Simulation summary

- Co2CeBa2O6 (C2/m, no. 12): r²SCAN+U net magnetic moment 0.00 μB/atom
- discandium carbide (P-3m1, no. 164): HSE06+D3 (remark: the magnetic order is undecided) net magnetic moment 0.00 μB/atom